Compound; Space group; Theory; Remark; K/G; v_l [km s⁻¹]; v_t [km s⁻¹]; v_m [km s⁻¹]; θ_Debye [K]; κ_ph,min [W/(m K)]
WCr3; Fm-3m; DFT-r2SCAN; metallic, and in good metals electrons carry most of the heat; 1.32; 5.75; 3.53; 3.89; 488; 1.3
WO5Te; Cc; DFT-r2SCAN; -; 1.55; 3.81; 2.25; 2.49; 307; 0.79
IrSr4O6; R-3c; DFT-r2SCAN; -; 2.07; 5.19; 2.81; 3.14; 380; 1.0